Mg2CdIr9 (Imm2) by PBEsol => conventional cell volume (24 atoms) 347.4 Å³
Ag2In3 (P-3m1) by r²SCAN => conventional cell volume 114.5 Å³, number of atoms in the cell 5, volume per atom 22.89 Å³
SiSe2 (Ibam) by PBE+D3(BJ) => conventional cell volume (Z = 4) 323.6 Å³
digallium trisulfide (Ga2S3) (R3m) by r²SCAN => conventional cell volume (hexagonal axes, Z = 3) 311.4 Å³
CaDy3CrMn3B16 (Pm) by r²SCAN => conventional cell volume 233.0 Å³, number of atoms in the cell 24
Tl2HfTe3 (P21/m) by r²SCAN => conventional cell volume 410.2 Å³, number of formula units Z 2
carborundum (SiC) (P-6m2) by MEAM (force field) => conventional cell volume 39.29 Å³, number of formula units Z 2, volume per atom 9.822 Å³
Sr2PdWO6 (Fm-3m) by r²SCAN => conventional cell volume (Z = 4) 534.1 Å³, volume per atom 13.35 Å³